Simulation summary

PtIr<sub>3</sub>Al<sub>4</sub> (Im-3m) | LDA | unit cell volume (Z = 2): 213.6 Å³
MgCdTe<sub>2</sub> (R3m) | r²SCAN | conventional cell volume (hexagonal axes): 828.6 Å³ | number of atoms in the cell: 24